Simulation summary

According to DFT-LDA, B2 CoAl [Pm-3m] (-2% uniaxial strain along [001]) (remark: doubtful) has a mean Fermi velocity of 2.936 10⁵ m/s.

According to GGA-PBE, AgAl [R-3m] (remark: doubtful) has a mean Fermi velocity of 9.432 10⁵ m/s.